DFT-r2SCAN run on Ca4P2HI (R-3m) finished: crystallographic density Dx = 2.831 g cm⁻³, mean nearest-neighbor separation = 2.898 Å, lattice parameter along the a axis = 4.244 Å, unit-cell edge length c = 39.50 Å, mean distance between the phosphorus site and the 6 closest atoms = 2.829 Å
r2SCAN + SOC run on C2H5KN3O4PS (P-1), electrons finished: thermoelectric power (TEP) at 300 K with doping of 1e+18 per cubic centimetre = -688 μV/K, thermoelectric power (TEP) at 300 K with doping of 1e+19 per cubic centimetre = -489 μV/K, thermoelectric power (TEP) at 300 K with doping of 1e+20 per cubic centimetre = -292 μV/K, thermoelectric power (TEP) at 300 K with doping of 1e+21 per cubic centimetre = -101 μV/K
r2SCAN+rVV10 run on VS2 (vanadium disulfide) (C2/m) finished: plasma energy ħω_p = 0.71 eV, vF,rms = 1.81 ×10⁵ m/s, electrical resistivity times electron MFP = 214 ×10⁻¹⁶ Ω m², plasma frequency along the direction where it is lowest = 0.34 eV, max. plasma freq. = 0.87 eV, resistivity scaling figure of merit ρλ for the best axis = 145 ×10⁻¹⁶ Ω m²
r2SCAN+U shifted to the HSE06 gap run on Na2Co(SO4)2·4H2O (P21/c) finished: threshold energy for direct absorption of 1 per micrometer = 5.79 eV, theoretical absorption onset energy minus bandgap = 0.69 eV, threshold energy for direct absorption of 10 per micrometer = 6.97 eV, absorption coefficient at 589 nm from direct transitions = 0.00 per μm, ideal PCE at 0.5 μm absorber thickness (direct transitions only) = 0.0 %
r2SCAN+rVV10 with HSE06 band edges run on As(0001)/1L-ZrSe2 contact (remark: this method failed a lab check: a barrier's change between two contacts, against spectra) finished: electron Schottky barrier = 0.236 eV, hole Schottky barrier = 0.806 eV
r2SCAN+rVV10 run on rubidium tin chloride RbSn2Cl5 (I4/mcm), neutral Va_Rb, at the Rb-rich extreme finished: formation energy E_f = 5.27 eV
DFT-r2SCAN run on BaTi(AsO4)2 (C2/m) finished: electronic part of the relative permittivity (εel) = 3.52, phonon contribution to the static permittivity = 13.2, refr. index = 1.88, linear birefringence = 0.071, optical reflectivity at photon energies below Eg = 0.093, clamped-ion polarisability = 19.4 Å³ per formula unit
r2SCAN+rVV10 run on stannite Cu2HgSiTe4 (I-42m), (110)-oriented surface, Te termination above 2 Cu and, on the other side, HgSiTe2 termination above Te finished: mean surface energy γ = 0.57 J m-2, mean tensile surface stress averaged over in-plane directions = 0.6 N/m